Calculated properties

We ran r²SCAN on Tl2Sr2O5 (Cmc21) and found that its ρ is 7.80 g/cc, its energy relative to competing phases is -8 meV per atom and its E$_{coh}$ is 4.27 eV per atom.